1. Ni3In2Au intermetallic (space group P6/mmm, no. 191): AM05 unit cell volume (6 atoms) 97.89 Å³
2. Fr3CrF5 (space group P4/mbm): r²SCAN+U conventional cell volume (Z = 2) 418.0 Å³, volume per atom 23.22 Å³
3. thorium platinum silicide (ThPtSi) (space group I41md, no. 109): DFT-r2SCAN cell volume 256.2 Å³, number of formula units Z 4
4. Sc4AsS3 (space group Cmmm, no. 65): DFT-PBEsol cell volume (16 atoms) 284.8 Å³
5. BaMgS2 (space group Pmmn): DFT-HSE06 unit cell volume (Z = 2) 203.0 Å³
6. Zr2S3Te (space group C2, no. 5): DFT-r2SCAN unit cell volume 407.5 Å³, number of formula units Z 2
7. body-centered cubic molybdenum: PBE+SOC unit cell volume (2 atoms) 31.67 Å³, volume per atom 15.83 Å³
8. Tl2FBr (space group R-3m, no. 166): SG4 unit cell volume (hexagonal axes, 12 atoms) 326.8 Å³, volume per atom 27.23 Å³
9. sodium strontium bismuth oxide (NaSrBiO3) (space group P31, no. 144): r²SCAN+rVV10 conventional cell volume (18 atoms) 287.3 Å³, volume per atom 15.96 Å³
10. FeGeO3(OH) (space group Pm, no. 6): r²SCAN+U cell volume V (Z = 1) 61.60 Å³
11. AlYAg2 intermetallic (space group Fm-3m, no. 225): PET-OMat-S (machine-learned potential) unit cell volume (Z = 4) 319.3 Å³, volume per atom 19.95 Å³
12. Rb2KNaCu2As2 (space group Pm, no. 6): DFT-PBEsol conventional cell volume 220.2 Å³, number of atoms in the cell 8
13. NaLi2NbSi4O12 (space group P2/c, no. 13): DFT-r2SCAN unit-cell volume 436.4 Å³, number of formula units Z 2, volume per atom 10.91 Å³
14. HfTi2Ga intermetallic (space group P4/mmm, no. 123): DFT-r2SCAN unit cell volume 69.39 Å³, number of atoms in the cell 4, volume per atom 17.35 Å³
15. lutetium gold hydride (LuAuH) (space group P-6m2, no. 187): DFT-r2SCAN volume of the conventional unit cell 49.02 Å³, number of formula units Z 1, volume per atom 16.34 Å³
16. ScBAs2 (space group Amm2, no. 38): SevenNet-0 (machine-learned potential) volume of the conventional unit cell 583.3 Å³, number of formula units Z 8
17. lanthanum yttriate (space group P-3m1, no. 164): MACE-MPA-0 (machine-learned potential) volume of the unit cell 152.2 Å³, number of formula units Z 2
18. rock-salt calcium monoselenide (space group Fm-3m, no. 225): rev-vdW-DF2 unit cell volume (8 atoms) 205.7 Å³
19. scandium indium nitride (ScInN2) (space group P2/m, no. 10): DFT-r2SCAN unit cell volume 536.0 Å³, number of atoms in the cell 40, volume per atom 13.40 Å³
20. aluminium orthophosphate (space group I-4, no. 82): PET-OMat-S (machine-learned potential) volume of the unit cell 193.2 Å³, number of formula units Z 2
21. BN (space group Amm2): DFT-r2SCAN conventional cell volume 373.2 Å³, number of formula units Z 14, volume per atom 13.33 Å³
22. HP3-silicon(IV) sulfide: DFT-r2SCAN unit-cell volume (12 atoms) 267.4 Å³, volume per atom 22.28 Å³
23. potassium lutetium indium bromide (KLuIn2Br6) (space group R3, no. 146): DFT-r2SCAN conventional cell volume (hexagonal axes, Z = 3) 1117 Å³
24. mercury molybdenum sulfide (HgMo6S8) (space group P-1, no. 2): DFT-r2SCAN cell volume (15 atoms) 302.9 Å³, volume per atom 20.19 Å³